formula; space group; case; theory; result
tetragonal Al1 Ce2 Ni4 Si3; P-4m2, #115; (112) surface plane; r2SCAN meta-GGA; "energy of hydrogen adsorption with the regularized-restored SCAN (r²SCAN) functional -0.74 eV; energy of sulfur adsorption with the regularized-restored SCAN (r²SCAN) functional -2.48 eV; E_ads(H) − E_ads(S) (r2SCAN) 1.74 eV"
trigonal Bi3 Pt2 Se1; P-3m1, #164; (0001) surface plane; r2SCAN meta-GGA; "energy of hydrogen adsorption with the regularized-restored SCAN (r²SCAN) functional 0.52 eV; energy of oxygen adsorption with the regularized-restored SCAN (r²SCAN) functional 1.44 eV; E_ads(H) − E_ads(O) (r2SCAN) -0.91 eV"